DFT results

At the r2SCAN shifted to the HSE06 gap level, monoclinic Mn2TiS4 (C2/m) shows a real part of the refractive index at 589 nm with the electric field 45° off the a axis of 2.46, a principal refractive index at 589 nm (axis inclined 18° to c) of 2.28 and a nb(589 nm) of 3.20.
At the r²SCAN level, albite (NaAlSi3O8) shows a specific heat at constant volume at 298 K of 0.778 J g⁻¹ K⁻¹.
At the r2SCAN+rVV10 level, Y3Sb2Se (P-3m1) shows a mean Bader basin volume V_Bader of Y of 16.6 Å³, a mean Bader basin volume V_Bader of Sb of 40.8 Å³ and a mean Bader basin volume V_Bader of Se of 33.9 Å³.
According to r2SCAN with hybrid band edges, a gallium nitride channel with an amorphous Si0.8Al0.2N1.27 dielectric (remark: a learned potential made the glass; this method failed a lab check: barrier for electrons) has a conduction-edge offset (Si0.8Al0.2N1.27 minus GaN) of 1.712 eV.
According to bond-order (force field), SC16 GaAs (Pa-3) (+0.75% biaxial strain in the (111) plane) has a lowest optical phonon frequency at Γ (imaginary shown as negative) of 28.02 cm-1.
At the r2SCAN+rVV10 level, monoclinic CsAgBiCl6 (100) (C2) (t_film = 3.6 Å) shows a theoretical energy band gap of 0.00 eV.
According to r²SCAN, Ni2SnSb (P-6m2) has an unscreened plasma frequency of 6.30 eV, an rms Fermi velocity ⟨v_F²⟩^(1/2) of 7.21 ×10⁵ m/s, a ρ0 × λ of 9.66 ×10⁻¹⁶ Ω m², a minimum unscreened plasma frequency of 4.84 eV, a max. plasma freq. of 6.91 eV and a figure of merit ρλ along the optimal transport axis of 8.08 ×10⁻¹⁶ Ω m².
At the HSE level, a configurationally random alloy of Ge0.95Cd0.05Se (Pnma) shows a theoretical energy band gap of 1.36 eV.